Computed values

Q: What does r²SCAN+rVV10 with HSE06 band edges give for the O_Sb defect in monoclinic RbSb2 [C2/m] (Wyckoff position 4i (0.43, 0, 0.18))?
A: The transition level above valence band (0/-1) is 0.08 eV and the transition level below conduction band (0/-1) is 0.80 eV.

Q: What does HSE give for trigonal Cs3AgCo2Cl8 [P-3m1]?
A: The theoretical band gap is 4.10 eV.

Task: estimate the r²SCAN result for cubic TaNi4Pd [F-43m].
Answer: interband ε2 (0.5 eV) 64, interband ε2 (0.75 eV) 92, interband ε2 (1 eV) 71, interband ε2 (1.25 eV) 59, interband ε2 (1.5 eV) 36 and interband ε2 (2 eV) 26

Q: What does r²SCAN give for rhombohedral Sc8CTe4Se3 [R-3m]?
A: The nearest neighbours (Sc–C) is 2.35 Å, the nearest neighbours (Sc–Se) is 2.67 Å and the nearest neighbours (Sc–Te) is 2.93 Å.

Task: estimate the PBEsol on HSE06 bands+SOC result for cubic MgTe [F-43m].
Answer: electron mobility at 300 K (mean over directions) 436.9 cm²/(V s), electron mobility at 300 K (along the stress) 436.9 cm²/(V s), electron mobility at 300 K (across the stress, on average) 436.9 cm²/(V s), hole mobility at 300 K (mean over directions) 30.60 cm²/(V s), hole mobility at 300 K (along the stress) 30.60 cm²/(V s) and hole mobility at 300 K (across the stress, on average) 30.60 cm²/(V s)

Task: estimate the r²SCAN result for tetragonal Sr4CaAu5 [P4/mmm].
Answer: resistivity times mean free path along worst axis 12.7 ×10⁻¹⁶ Ω m²

Task: estimate the r²SCAN result for tetragonal K3GeF7 [P4/mbm].
Answer: field gradient Vzz (Ge) 0.95 ×10²¹ V/m², field gradient's asymmetry (Ge) 0.09, quadrupole coupling size (Ge) 4.51 MHz and highest NQR line (Ge) 0.751 MHz

Task: estimate the r²SCAN result for triclinic HfZr3O8 [P1].
Answer: largest shear thickness coupling k2 2.4 %, largest clamped film e31f 1.58 C/m² and largest harvesting figure 10.7 GPa

Q: What does r²SCAN+rVV10 give for monoclinic Sr2Mg2Bi3 [C2/m]?
A: The mean Bader charge (Sr) is 1.40 e, the mean Bader charge (Mg) is 1.50 e and the mean Bader charge (Bi) is -1.93 e.

Task: estimate the HSE result for monoclinic Ru3Pt2Ni [C2/m].
Answer: density of states within about 0.2 eV of the Fermi level 0.870 states/eV per atom

Task: estimate the HSE result for Co on Mo's site in Sr2CaMoO6 [P21/c].
Answer: transition level above valence band (+1/0) 0.75 eV, transition level below conduction band (+1/0) 3.03 eV, transition level above valence band (0/-1) 0.91 eV, transition level below conduction band (0/-1) 2.87 eV, transition level above valence band (-1/-2) 1.70 eV and transition level below conduction band (-1/-2) 2.09 eV

Task: estimate the r²SCAN result for tetragonal MgInAlO4 [P4122] (T = 600 K).
Answer: cubic forces at classical thermal displacements percent of harmonic 20, four phonon percent of heat carrying phonons scattering 5 and tunnelling percent of conductivity 11

Q: What does HSE give for La on Zr's site next to Ti on Hf's site in HfZrO4 [Pc] (an ordered alloy)?
A: The binding energy (positive if they attract) (La_Zr(0) + Ti_Hf(0) → La_Zr–Ti_Hf(0)) is 0.37 eV, the binding energy (positive if they attract) (La_Zr(-1) + Ti_Hf(0) → La_Zr–Ti_Hf(-1)) is 0.24 eV, the binding energy (positive if they attract) (La_Zr(-1) + Ti_Hf(-1) → La_Zr–Ti_Hf(-2)) is 0.04 eV and the binding energy (positive if they attract) (La_Zr(-1) + Ti_Hf(-2) → La_Zr–Ti_Hf(-3)) is -0.17 eV.

Q: What does r²SCAN give for PbTbCuSe3 [Pnma]?
A: The shear modulus is 26 GPa and the Young's modulus is 66 GPa.

Task: estimate the r²SCAN+rVV10 result for Cs3Ag2PdBr9 [P-3m1].
Answer: plasma frequency 1.73 eV, rms Fermi velocity 3.70 ×10⁵ m/s, resistivity times mean free path 63.2 ×10⁻¹⁶ Ω m², lowest plasma frequency 1.72 eV, highest plasma frequency 1.75 eV and resistivity times mean free path along best axis 60.2 ×10⁻¹⁶ Ω m²

Task: estimate the r²SCAN shifted to the HSE06 gap result for K2UTiN4 [P2/m].
Answer: refractive index at 589 nm (perpendicular to the ab plane) 2.35, refractive index at 589 nm (along b) 3.02 and refractive index at 589 nm (along a) 3.36

Q: What does r²SCAN with the coupling to phonons give for tetragonal TiGaAl2 [P4/mmm] (spin-orbit: if heavy)?
A: The Sommerfeld coefficient γ in r2SCAN, with any correction for spin-orbit coupling is 7.37 mJ/(mol K²).

Q: What does r²SCAN+U give for CoTeO4 [P21/c]?
A: The distance to the next valence band of its spin is 0.00 eV.

Task: estimate the r²SCAN+SOC result for free carriers (electrons) in cubic Zn4TeSe3 [P-43m].
Answer: highest power factor over relaxation time (300 K) 1.4 ×10¹⁰ W/(m K² s), highest power factor over relaxation time (600 K) 3.9 ×10¹⁰ W/(m K² s) and highest power factor over relaxation time (900 K) 7.0 ×10¹⁰ W/(m K² s)

Task: estimate the GGA-PBEsol result for tetragonal MnCo2Ni9 [P4/mmm] (4 GPa).
Answer: spin polarisation near the Fermi level -53.37 %, shear modulus (Hill average) 114.3 GPa, Young's modulus (Hill average) 295.9 GPa, elastic constant C11 332.4 GPa, elastic constant C12 194.5 GPa and elastic constant C13 193.8 GPa

Q: What does r²SCAN+rVV10 with HSE06 band edges give for the Sn_Bi defect in alpha-Bi2O2(SeO3) (4c site (0.38, 0.25, 0.47), most favorable growth conditions for this defect)?
A: The formation energy with Fermi level at valence band top (charge 0) is 2.20 eV and the formation energy with Fermi level at valence band top (charge -1) is 3.91 eV.

Task: estimate the SOGGA11 result for tetragonal Al7PSb6 [I-4m2].
Answer: hole mass (harmonic mean over directions) 0.202 m_e

Task: estimate the r²SCAN result for Ho5NiPb3 [P63/mcm].
Answer: absorption of a small sphere in water (400 to 700 nm) 16 μm²/μm³ and absorption of a small sphere in water (700 to 1350 nm) 6.3 μm²/μm³

Q: What does HSE give for GdCuO2 [R-3m]?
A: The theoretical band gap is 3.89 eV.